{"compound": "rhombohedral CuRhNiBa", "space_group": "R3m, rhombohedral", "method": "r2SCAN meta-GGA", "hyperbolic bandwidth [eV]": 0.00, "mean ε2 over 800–2500 nm (interband only, no Drude term)": 24}
{"compound": "monoclinic Cu₃RhY₃", "space_group": "C2/m, monoclinic", "method": "r2SCAN meta-GGA", "hyperbolic bandwidth [eV]": 0.00, "mean ε2 over 800–2500 nm (interband only, no Drude term)": 37}
{"compound": "tetragonal NbTi₄SiSb₂", "space_group": "I4/mcm, tetragonal", "method": "r2SCAN meta-GGA", "hyperbolic bandwidth [eV]": 0.00, "mean ε2 over 800–2500 nm (interband only, no Drude term)": 40}
{"compound": "orthorhombic Ag₅MgSc₆", "space_group": "Immm, orthorhombic", "method": "r2SCAN meta-GGA", "hyperbolic bandwidth [eV]": 0.00, "mean ε2 over 800–2500 nm (interband only, no Drude term)": 21}
{"compound": "rhombohedral Au₆MgBa₂Si", "space_group": "R-3m, rhombohedral", "method": "r2SCAN meta-GGA", "hyperbolic bandwidth [eV]": 0.00, "mean ε2 over 800–2500 nm (interband only, no Drude term)": 35}
{"compound": "La2PdPt4Zn3", "space_group": "P-4m2", "method": "r2SCAN meta-GGA", "hyperbolic bandwidth [eV]": 0.00, "mean ε2 over 800–2500 nm (interband only, no Drude term)": 40}
{"compound": "monoclinic Sn₃In₂Ba₂", "space_group": "C2/m, monoclinic", "method": "r2SCAN meta-GGA", "hyperbolic bandwidth [eV]": 0.00, "mean ε2 over 800–2500 nm (interband only, no Drude term)": 37}
{"compound": "V12Rh3Ga", "space_group": "Pmmm", "method": "r2SCAN meta-GGA", "hyperbolic bandwidth [eV]": 0.00, "mean ε2 over 800–2500 nm (interband only, no Drude term)": 75}
{"compound": "tetragonal AlGaCu₂Sr", "space_group": "P4/nmm, tetragonal", "method": "r2SCAN meta-GGA", "hyperbolic bandwidth [eV]": 0.00, "mean ε2 over 800–2500 nm (interband only, no Drude term)": 37}
{"compound": "tetragonal Au₂MgSrSi", "space_group": "I-4m2, tetragonal", "method": "r2SCAN meta-GGA", "hyperbolic bandwidth [eV]": 0.00, "mean ε2 over 800–2500 nm (interband only, no Drude term)": 24}
{"compound": "orthorhombic Cd₂PtCa", "space_group": "Pnma, orthorhombic", "method": "r2SCAN meta-GGA", "hyperbolic bandwidth [eV]": 0.00, "mean ε2 over 800–2500 nm (interband only, no Drude term)": 38}
{"compound": "hexagonal AuSc₂", "space_group": "P-62m, hexagonal", "method": "r2SCAN meta-GGA", "hyperbolic bandwidth [eV]": 0.00, "mean ε2 over 800–2500 nm (interband only, no Drude term)": 34}
{"compound": "orthorhombic Al₂GaMg₅", "space_group": "Cmcm, orthorhombic", "method": "r2SCAN meta-GGA", "hyperbolic bandwidth [eV]": 0.00, "mean ε2 over 800–2500 nm (interband only, no Drude term)": 88}
{"compound": "rhombohedral Ir₈ZrY₃", "space_group": "R3m, rhombohedral", "method": "r2SCAN meta-GGA", "hyperbolic bandwidth [eV]": 0.00, "mean ε2 over 800–2500 nm (interband only, no Drude term)": 60}
{"compound": "tetragonal AgCa₂Ge", "space_group": "P4/mmm, tetragonal", "method": "r2SCAN meta-GGA", "hyperbolic bandwidth [eV]": 0.40, "mean ε2 over 800–2500 nm (interband only, no Drude term)": 25}
{"compound": "La3Ni3Ga", "space_group": "Cmcm", "method": "r2SCAN meta-GGA", "hyperbolic bandwidth [eV]": 0.00, "mean ε2 over 800–2500 nm (interband only, no Drude term)": 49}